With r2SCAN, we obtain for Ta5VW4 in P4/mmm, no. 123 an energy above the hull (EAH) of 35 meV per atom, a cohesive energy per atom of 7.71 eV per atom, a total DOS at the Fermi energy of 0.85 per eV per atom, a γ_bare of 20.1 mJ/(mol K²), a ρ of 16.82 g cm⁻³ and an E_form (SOC) of -0.079 eV per atom.
Calculations on Ba11BiCu6W6O36 in P1, no. 1 (element: Bi) with a learned potential, harmonic, at constant volume, without any electrons' part, on a structure that the potential relaxed and DFT didn't yield a harmonic phonon heat capacity at 298 K calculated with a machine-learned potential of 1212 J/(mol K).
With PBEsol+DMFT, we obtain for Na2AlNiO4 in P2/m, no. 10 (remark: not the ground state) a Sommerfeld coefficient of 44.528 mJ/(mol K²).
Calculations on TiVN2 in P4/mmm, no. 123 with r2SCAN yield a specific heat c at T = 300 K of 0.599 J/(g K) and a molar electronic heat capacity Ce of 1.2 J/(mol K).
Calculations on melt-quenched amorphous Ti–Cu–Si (53 at.% Ti, 15 at.% Cu and 32 at.% Si) with r2SCAN (remark: a learned potential made the glass) yield a vibrational entropy (300 K) of 3.20 k_B per atom and a zero-point vibrational energy of 43.2 meV per atom.
Calculations on MnV2O5 in Cmcm with r2SCAN+U yield a phonon entropy Sph(50 K) of 4.8 J/(mol K), a phonon entropy Sph(100 K) of 26.4 J/(mol K), a phonon entropy Sph(200 K) of 84.8 J/(mol K), a phonon entropy Sph(298 K) of 138.4 J/(mol K), a phonon entropy Sph(600 K) of 256.8 J/(mol K) and a phonon entropy Sph(1000 K) of 353.6 J/(mol K).
Calculations on Rb2NaBiF6 in P21/c, no. 14 (element: F) with r2SCAN, harmonic yield a r2SCAN ratio of the top to the bottom of the first phonon gap (1 if gapless) of 1.13, a vibrational zero-point energy at the r²SCAN level of 30.2 meV per atom, a phonon entropy at 298 K calculated with r2SCAN of 386 J/(mol K), a fluorine phonon band centre ωav from r2SCAN of 194 cm-1 and a ⟨F⟩_F (r²SCAN) of 60 N/m.
Calculations on Bi2FeAlO6 in R3, no. 146 with r2SCAN+U yield a phonon entropy Sph(50 K) of 22 J/(mol K), a phonon entropy Sph(100 K) of 63 J/(mol K), a phonon entropy Sph(200 K) of 147 J/(mol K), a phonon entropy Sph(298 K) of 219 J/(mol K), a phonon entropy Sph(600 K) of 372 J/(mol K) and a phonon entropy Sph(1000 K) of 494 J/(mol K).
Calculations on TiCoSi in P4/nmm (at 10 GPa) with PBEsol+DMFT yield a Sommerfeld coefficient of 7.350 mJ/(mol K²).
Calculations on Cr2ZrSe4 in C2/m with r2SCAN yield an energy above the hull (EAH) of 42 meV per atom, a cohesive energy per atom of 4.30 eV per atom, a total DOS at the Fermi energy of 0.35 per eV per atom, a γ_bare of 5.81 mJ/(mol K²) and a ρ of 5.62 g cm⁻³.
With r2SCAN, we obtain for CaCuN in P42/mmc a heat capacity Cv at 50 K of 12.6 J/(mol K), a heat capacity Cv at 100 K of 34.2 J/(mol K), a heat capacity Cv at 200 K of 55.2 J/(mol K), a heat capacity Cv at 298 K of 63.3 J/(mol K), a heat capacity Cv at 600 K of 71.1 J/(mol K) and a heat capacity Cv at 1000 K of 73.5 J/(mol K).
With r2SCAN, we obtain for AgCrHfS4 in Cm, no. 8 a phonon entropy Sph(50 K) of 33.6 J/(mol K), a phonon entropy Sph(100 K) of 80.5 J/(mol K), a phonon entropy Sph(200 K) of 163.8 J/(mol K), a phonon entropy Sph(298 K) of 224.7 J/(mol K), a phonon entropy Sph(600 K) of 340.9 J/(mol K) and a phonon entropy Sph(1000 K) of 428.4 J/(mol K).
Calculations on hcp hafnium metal with r2SCAN yield a superconducting gap parameter Δ of 0.029 meV, a λL of 54 nm, a coherence length of 2600 nm, an electronic specific heat coefficient γ including electron-phonon enhancement of 2.0 mJ/(K² mol of formula units), a sum of the spin-up and spin-down DOS at the Fermi energy of 0.60 per eV per atom and a free-carrier plasma frequency of 4.3 eV. Experimentally, it has a Sommerfeld coefficient of 2.16 mJ/(mol K²) (hex).
Calculations on a SrLaNiO4(1 0 0) slab in I4mm, no. 107 (5.7-Å-thick slab) with PBEsol+DMFT yield a Sommerfeld coefficient of 15.330 mJ/(mol K²).
With r2SCAN+U, we obtain for cubic NaMn7O12 an energy above the hull (EAH) of 9 meV per atom, a total DOS at the Fermi energy of 0.19 per eV per atom, a γ_bare of 8.8 mJ/(mol K²) and a ρ of 5.07 g cm⁻³.
With r2SCAN, we obtain for Pt2MgGa in P4/mmm, no. 123 a minimum optical phonon frequency ω_min at the Γ point (imaginary modes negative) of 63.14 cm-1, a directionally averaged linear coefficient of thermal expansion (CTE) at 300 K of 12.55 ×10⁻⁶ K⁻¹, a Gruneisen gamma at 300 K of 2.307, a CP(T = 300 K) of 97.60 J/(mol K) and an entropy at 298.15 K of 145.92 J/(mol K).
With r2SCAN, we obtain for LaSc2Ga in P4/mmm, no. 123 an energy above the hull (EAH) of 106 meV per atom, a cohesive energy per atom of 4.01 eV per atom, a total DOS at the Fermi energy of 0.67 per eV per atom, a γ_bare of 6.32 mJ/(mol K²) and a ρ of 5.08 g cm⁻³.
Calculations on Pt4AlSi3 in Pm, no. 6 with r2SCAN yield an energy above the hull (EAH) of 0.0 meV per atom, a cohesive energy per atom of 5.85 eV per atom, a total DOS at the Fermi energy of 0.20 per eV per atom, a γ_bare of 3.68 mJ/(mol K²), a ρ of 12.22 g cm⁻³ and an E_form (SOC) of -0.789 eV per atom.
With r2SCAN, we obtain for HfZrFe in C2/m, no. 12 an energy above the hull (EAH) of 161 meV per atom, a cohesive energy per atom of 5.55 eV per atom, a total DOS at the Fermi energy of 0.77 per eV per atom, a γ_bare of 5.46 mJ/(mol K²), a ρ of 9.61 g cm⁻³ and an E_form (SOC) of 0.013 eV per atom.
With r2SCAN, we obtain for Sc2InN3 in Immm, no. 71 a minimum optical phonon frequency ω_min at the Γ point (imaginary modes negative) of 141.8 cm-1, a directionally averaged linear coefficient of thermal expansion (CTE) at 300 K of 8.310 ×10⁻⁶ K⁻¹, a Gruneisen gamma at 300 K of 1.841, a CP(T = 300 K) of 119.34 J/(mol K) and an entropy at 298.15 K of 110.64 J/(mol K).
Calculations on Mg3PtGa3 in C2/m, no. 12 with r2SCAN yield an energy above the hull (EAH) of 39 meV per atom, a cohesive energy per atom of 3.19 eV per atom, a total DOS at the Fermi energy of 0.26 per eV per atom, a γ_bare of 4.27 mJ/(mol K²), a ρ of 6.25 g cm⁻³ and an E_form (SOC) of -0.421 eV per atom.
Calculations on Ag2TiV2Te6 in C2/m, no. 12 with r2SCAN+rVV10 yield an energy above the hull (EAH) of 106 meV per atom, a cohesive energy per atom of 3.70 eV per atom, a total DOS at the Fermi energy of 0.23 per eV per atom, a γ_bare of 6.1 mJ/(mol K²), a ρ of 6.67 g cm⁻³ and an E_form (SOC) of -0.411 eV per atom.
With r2SCAN, we obtain for ErZn12 in I4/mmm an energy above the hull (EAH) of 0.0 meV per atom, a total DOS at the Fermi energy of 0.18 per eV per atom, a γ_bare of 5.5 mJ/(mol K²) and a ρ of 8.12 g cm⁻³.
Calculations on RaCeMn2O5 in P4/mmm, no. 123 with r2SCAN+U yield an energy above the hull (EAH) of 0.0 meV per atom, a total DOS at the Fermi energy of 0.36 per eV per atom, a γ_bare of 7.65 mJ/(mol K²), a ρ of 7.33 g cm⁻³ and a density of states at the Fermi level with spin-orbit coupling of 0.36 per eV per atom.